C15 ThMg2 by r2SCAN → unit cell volume (24 atoms) 626.6 Å³, volume per atom 26.11 Å³